We ran DFT-HSE06 on orthorhombic Ca₈PdAu₅Zn₂ in Fmm2 (remark: doubtful: it includes the strain energy of another functional's geometry) and found that its ΔE_mix vs. Pmm2 Ca₄Au₃Zn and Pmm2 Ca₄Pd₃Zn is -0.548 meV/atom.